First-principles data

formula, space group, method, arithmetic mean of the Voigt and Reuss shear moduli [GPa], Hill Young's modulus E_H [GPa], c11 [GPa], c12 [GPa], c13 [GPa], c33 [GPa]
Pd2RuV, No. 123, PET-OMat-S (machine-learned potential), 112.0, 285.8, 318.4, 190.4, 140.3, 338.2